Computed values

Mg2LiP2 (space group No. 139); DFT-PBEsol; energy of formation -0.38 eV per atom